Computed values

WLa6O12 [R-3] / HSE06 / lattice constant a 10.28 Å / c-axis length 9.911 Å / crystal density 6.646 g/cc / mean nearest-neighbour distance 2.184 Å